Ti3Cr2 in No. 166 by DFT-LDA → volume of the conventional unit cell (hexagonal axes, 15 atoms) 204.6 Å³
FeCo2Pb in No. 225 by r²SCAN+rVV10 → volume of the unit cell 221.7 Å³, number of atoms in the cell 16
C12S2Cl10 in No. 15 by r²SCAN+rVV10 → cell volume 1710 Å³, number of formula units Z 4
C22H20CuN4O6 in P-1 by r²SCAN+rVV10 → unit cell volume (Z = 1) 495.0 Å³, volume per atom 9.340 Å³
PtNiGeSi in No. 6 by PET-OMat-S (machine-learned potential) → cell volume (8 atoms) 113.7 Å³
CsSnGaF6 in No. 1 by PET-MAD-S 1.6+D3(BJ) (machine-learned potential) → cell volume V (Z = 1) 158.9 Å³, volume per atom 17.66 Å³
high-temperature tetragonal NbPO5 by PET-OMAD-S (machine-learned potential) → cell volume (Z = 2) 169.6 Å³
Mn2Pb3Se3Te2 in No. 166 by PET-OMat-S (machine-learned potential) → unit-cell volume (hexagonal axes) 830.5 Å³, number of atoms in the cell 30
FeN2 in No. 58 by MACE-MPA-0 (machine-learned potential) (remark: doubtful: it relaxed to a cell whose proportions differ from the given one's by over 8%) → volume of the unit cell (Z = 2) 47.16 Å³, volume per atom 7.861 Å³
TiMo3S4Te4 in No. 156 by rVV10 → unit cell volume 271.5 Å³, number of formula units Z 1
Mg2ZrPd3 in No. 123 by r2SCAN meta-GGA → volume of the conventional unit cell (6 atoms) 99.36 Å³
LaSnH in No. 63 by r2SCAN meta-GGA → volume of the unit cell (Z = 4) 255.2 Å³
Zn2Cd4S5Se in P1 by DFT (PBEsol) → unit cell volume (Z = 1) 278.7 Å³
In4PAs3 in No. 65 by SevenNet-l3i5 (machine-learned potential) → conventional cell volume 371.6 Å³, number of formula units Z 2
cubic SrTiO3 in No. 221 by DFT-LDA → cell volume 57.65 Å³, number of formula units Z 1
Cs2MgZnSTe2 in No. 8 by r2SCAN meta-GGA → conventional cell volume (14 atoms) 496.6 Å³